Within RPBE, the (0001) face of TiRh2Ga2 (P-3m1) is found to have a DFT-RPBE CO adsorption energy of -1.13 eV. The (311) face of Ni2InO4 (Fd-3m) was studied in RPBE, where its DFT-RPBE CO adsorption energy equals -0.81 eV.